DFT results

Al2YLaO6 (space group P-3m1, no. 164) by DFT-r2SCAN -> conventional cell volume 126.3 Å³, number of atoms in the cell 10, volume per atom 12.63 Å³
Ag6CaSi2 (space group P4/mmm, no. 123) by DFT (LDA) -> volume of the conventional unit cell 154.8 Å³, number of formula units Z 1, volume per atom 17.20 Å³
Sb4O5 (space group Imm2, no. 44) by DFT-r2SCAN -> unit cell volume 2258 Å³, number of atoms in the cell 108
InAgIrMg (space group P-42m, no. 111) by DFT-r2SCAN -> volume of the conventional unit cell (Z = 4) 273.0 Å³
Tl2Pd (space group I4/mcm, no. 140) by r2SCAN+rVV10 -> unit cell volume 263.5 Å³, number of formula units Z 4
W2Tb2Ge2C (space group C2/m, no. 12) by DFT-PBEsol -> cell volume V (Z = 2) 248.9 Å³
CsAgTe (space group P-6m2) by r2SCAN+rVV10 -> conventional cell volume 109.9 Å³, number of formula units Z 1
InScGeSiO7 (space group P1, no. 1) by MACE-MPA-0 (machine-learned potential) -> unit cell volume 139.4 Å³, number of atoms in the cell 11, volume per atom 12.68 Å³
Bi2AgNaS4 (space group I-4m2, no. 119) by DFT-r2SCAN -> volume of the unit cell 366.4 Å³, number of atoms in the cell 16, volume per atom 22.90 Å³
defect chalcopyrite Al2HgTe4 by DFT-PBEsol -> unit cell volume 442.4 Å³, number of formula units Z 2
W2Fe3V3Zr2Hf2 (space group R3m, no. 160) by DFT-PBEsol -> unit-cell volume (hexagonal axes) 1112 Å³, number of formula units Z 6
cubic perovskite rubidium cobalt trifluoride by DFT (LDA) -> conventional cell volume (5 atoms) 63.90 Å³